KCuZrSe3 [Cmcm], substitutional Sm on the Cu site, at the allowed chemical potentials that minimize its formation energy; r2SCAN with HSE06 band edges (remark: further charges may be stable); formation energy at the VBM for charge state +2: 1.42 eV
anatase TiO2 [I41/amd], interstitial Li, in the growth that favours it most; r2SCAN with HSE06 band edges; formation energy at the VBM for charge state +1: -3.46 eV; formation energy at the VBM for charge state 0: 0.17 eV
MgHgCd2Se4 [I-42m], Ho_Hg defect, at the allowed chemical potentials that minimize its formation energy; r2SCAN+rVV10 with HSE06 band edges; formation energy at the VBM for charge state +1: -0.10 eV; formation energy at the VBM for charge state 0: 1.49 eV
ErBi2O4Cl [P4/mmm], V_Bi defect, at the allowed chemical potentials that minimize its formation energy; r2SCAN with HSE06 band edges (remark: further charges may be stable); formation energy at the VBM for charge state -3: 7.45 eV
fergusonite yttrium niobate [C2/c], V_Y defect, at the allowed chemical potentials that minimize its formation energy; r2SCAN with HSE06 band edges (remark: further charges may be stable); formation energy at the VBM for charge state +3: 3.50 eV; formation energy at the VBM for charge state +2: 4.05 eV; formation energy at the VBM for charge state +1: 4.85 eV; formation energy at the VBM for charge state 0: 6.16 eV; formation energy at the VBM for charge state -1: 7.58 eV; formation energy at the VBM for charge state -3: 10.22 eV
tetrabasic lead sulfate (Pb5O4(SO4)), Cu_i defect, at the allowed chemical potentials that minimize its formation energy; r2SCAN with HSE06 band edges; formation energy at the VBM for charge state +2: -1.17 eV; formation energy at the VBM for charge state +1: -0.36 eV; formation energy at the VBM for charge state -1: 5.38 eV
X1-lanthanum oxyorthosilicate, N_O defect, 4e (0.29, 0.07, 0.37), under optimal growth conditions for forming this defect; r2SCAN with HSE06 band edges; formation energy at the VBM for charge state +3: -2.77 eV; formation energy at the VBM for charge state +2: -0.98 eV; formation energy at the VBM for charge state 0: 2.10 eV; formation energy at the VBM for charge state -1: 4.14 eV
Dy3CuGeSe7 [P6_3], Mg_Cu defect, at the allowed chemical potentials that minimize its formation energy; r2SCAN with HSE06 band edges; formation energy at the VBM for charge state +1: -0.24 eV; formation energy at the VBM for charge state 0: 1.77 eV
wurtzite indium phosphide, H_i defect, at the allowed chemical potentials that minimize its formation energy; r2SCAN+rVV10 with HSE06 band edges; formation energy at the VBM for charge state +1: 0.96 eV; formation energy at the VBM for charge state -1: 3.23 eV
Ba2Sn [Pnma], K on Ba's site, site 4c at 0.02 0.25 0.18, in the growth that favours it most; r2SCAN with HSE06 band edges; formation energy at the VBM for charge state 0: 0.45 eV; formation energy at the VBM for charge state -1: 0.46 eV
tricalcium aluminate [I4/mmm], Ho_Ca defect, 2a site (0, 0, 0), most favorable growth conditions for the defect; r2SCAN with HSE06 band edges; formation energy at the VBM for charge state +1: -3.10 eV
scandium iodide [R-3], vanadium substitutional on scandium, at the allowed chemical potentials that minimize its formation energy; r2SCAN+rVV10 with HSE06 band edges; formation energy at the VBM for charge state +2: 1.17 eV; formation energy at the VBM for charge state +1: 0.67 eV; formation energy at the VBM for charge state 0: 0.93 eV; formation energy at the VBM for charge state -1: 2.40 eV
kesterite-type Cu2ZnGeTe4, H_i defect, at the allowed chemical potentials that minimize its formation energy; r2SCAN+rVV10 with HSE06 band edges; formation energy at the VBM for charge state +1: 1.57 eV; formation energy at the VBM for charge state -1: 2.21 eV
YIn3S6 [P2_1/m], F_S defect, 2e (0.96, 0.25, 0.1), under optimal growth conditions for forming this defect; r2SCAN with HSE06 band edges (remark: further charges may be stable); formation energy at the VBM for charge state +1: -1.04 eV; formation energy at the VBM for charge state 0: 0.92 eV
cubic Ag2O [Pn-3m], Eu on Ag's site, in equilibrium with the phases into which the crystal would decompose; r2SCAN with HSE06 band edges (remark: further charges may be stable); formation energy at the VBM for charge state +2: 1.10 eV; formation energy at the VBM for charge state +1: 1.28 eV; formation energy at the VBM for charge state 0: 2.40 eV
BaGe2O5 [Cmce], F on O's site, site 8e at 0.25 0.25 0.25, in the growth that favours it most; r2SCAN with HSE06 band edges; formation energy at the VBM for charge state +1: -2.34 eV; formation energy at the VBM for charge state 0: 1.54 eV; formation energy at the VBM for charge state -1: 6.11 eV
KH4F5 [I4_1/a], V_F defect, Wyckoff site 4b, x = 0, y = 0.25, z = 0.62, growth conditions minimizing the defect formation energy; r2SCAN with HSE06 band edges; formation energy at the VBM for charge state +1: -4.17 eV; formation energy at the VBM for charge state -1: 9.61 eV
NaY(PO4)F [C2/m], V_O defect, 4i site at (0.24, 0, 0.99), under the growth conditions most favorable for the defect; r2SCAN with HSE06 band edges; formation energy at the VBM for charge state +2: -5.33 eV; formation energy at the VBM for charge state +1: -1.83 eV; formation energy at the VBM for charge state 0: 1.09 eV; formation energy at the VBM for charge state -1: 8.17 eV; formation energy at the VBM for charge state -2: 14.57 eV
wurtzite ZnO [P63mc], Rh on Zn's site, in the growth that favours it most; r2SCAN with HSE06 band edges; formation energy at the VBM for charge state +2: -0.27 eV; formation energy at the VBM for charge state +1: 0.85 eV; formation energy at the VBM for charge state 0: 2.27 eV
double perovskite Ca2ScSbO6, Pr_Ca defect, at the allowed chemical potentials that minimize its formation energy; r2SCAN with HSE06 band edges; formation energy at the VBM for charge state +1: -3.33 eV; formation energy at the VBM for charge state -1: 6.56 eV
double perovskite Cs2NaErCl6, V_Cl defect, at the allowed chemical potentials that minimize its formation energy; r2SCAN+rVV10 with HSE06 band edges; formation energy at the VBM for charge state +1: -3.87 eV; formation energy at the VBM for charge state 0: 1.05 eV; formation energy at the VBM for charge state -1: 7.08 eV
Cu4CdZnSn2S8 [P-42m], V_Sn defect, Wyckoff 1d, x = 0.5, y = 0.5, z = 0, most favourable chemical potentials for this defect; r2SCAN with HSE06 band edges; formation energy at the VBM for charge state 0: 3.72 eV; formation energy at the VBM for charge state -2: 5.66 eV; formation energy at the VBM for charge state -4: 8.22 eV
Cu2HgSiTe3S [Cm], La_Hg defect, at the allowed chemical potentials that minimize its formation energy; r2SCAN+rVV10 with HSE06 band edges; formation energy at the VBM for charge state +1: 1.42 eV; formation energy at the VBM for charge state 0: 2.19 eV
C14H10N6S4Zn [P2_12_12], V_S defect, equilibrated with the material's decomposition phases, lattice site 4c (0.25, 0.56, 0.21); r2SCAN+rVV10 with HSE06 band edges; formation energy at the VBM for charge state 0: 1.17 eV